Computed values

| Compound | Symmetry | System | Method | Result | experiment |
|---|---|---|---|---|---|
| Al2GaSbAs2 | I-4m2 | - | GGA-PBE | lowest ω_opt(Γ) (< 0 if imaginary) 72.41 cm-1 | - |
| TiHfCN | P3m1 | - | GGA-PBEsol | lowest ω_opt(Γ) (< 0 if imaginary) 196.8 cm-1; ρph(300 K) in the ab plane 43.58 μΩ cm; phonon-limited resistivity along the c axis at 300 K 22.28 μΩ cm; λ 0.650; electron MFP at 300 K 4.440 nm | - |
| CuCo3 | Pmmm | - | MACE-MPA-0 (machine-learned potential) | lowest ω_opt(Γ) (< 0 if imaginary) 130.7 cm-1 | - |
| ScB3N4 | P-43m | - | GGA-PBEsol | lowest ω_opt(Γ) (< 0 if imaginary) 315.5 cm-1 | - |
| Cd4Se3Te | P3m1 | - | bond-order (force field) | lowest ω_opt(Γ) (< 0 if imaginary) 38.53 cm-1 | - |
| MoSiC2 | P-4m2 | - | GGA-PBEsol | lowest ω_opt(Γ) (< 0 if imaginary) 195.4 cm-1 | - |
| delafossite copper aluminum oxide | R-3m | uniaxial strain ε = -0.75% along [11-20] | GGA-PBEsol | lowest ω_opt(Γ) (< 0 if imaginary) 151.3 cm-1; direction-averaged lattice contribution to the thermal conductivity at 300 K 64.06 W/(m K); phonon thermal conductivity perpendicular to the c-axis at 300 K 58.74 W/(m K); c-axis lattice thermal conductivity at 300 K 74.71 W/(m K); isotropic average of the lattice thermal conductivity tensor at 300 K in the absence of isotopic disorder 64.96 W/(m K) | unstrained CuAlO2 (delafossite, R-3m): thermal conductivity = 3.5 W/(m K) (298 K), thermal conductivity = 3.5 W/(m K) (298 K, bulk material) |
| PtLi2Cl6 | Fm-3m | - | PET-OMat-S (machine-learned potential) | lowest ω_opt(Γ) (< 0 if imaginary) -188.5 cm-1 | - |
| MoNbS4 | P-6m2 | biaxially strained by +2% in the (0001) plane | PBE+D3(BJ) | lowest ω_opt(Γ) (< 0 if imaginary) 27.48 cm-1 | - |
| PtYP | F-43m | - | GGA-PBEsol | lowest ω_opt(Γ) (< 0 if imaginary) 138.2 cm-1 | - |
| BeH2 (beryllium hydride) | P4_2/mnm | - | PET-OMAD-S (machine-learned potential) | lowest ω_opt(Γ) (< 0 if imaginary) 205.0 cm-1 | - |
| GaB2P3 | P3m1 | - | GGA-PBE | lowest ω_opt(Γ) (< 0 if imaginary) 102.8 cm-1 | - |
| InBP2 | P-4m2 | (001) in-plane biaxial strain of +3%, no out-of-plane cell relaxation | GGA-PBE | lowest ω_opt(Γ) (< 0 if imaginary) 123.1 cm-1 | - |
| MoTiC | I4_1md | - | r²SCAN | lowest ω_opt(Γ) (< 0 if imaginary) 174.8 cm-1 | - |
| rhombohedral antimony | R-3m | (0001) in-plane biaxial strain of +2%, no out-of-plane cell relaxation | GGA-PBEsol | lowest ω_opt(Γ) (< 0 if imaginary) 87.07 cm-1 | - |
| HfSiC2 | P-4m2 | uniaxial strain ε = -1% along [100] | GGA-PBEsol | lowest ω_opt(Γ) (< 0 if imaginary) 207.5 cm-1 | - |